DFT results

formula, space group, theory, distance between the two spins' valence tops [eV], distance between the two spins' conduction bottoms [eV], quasiparticle weight at valence top, quasiparticle weight at conduction bottom
Ti₂CrF₉, #5, GW (G0W0 from r2SCAN), 2.86, 0.61, 0.56, 0.61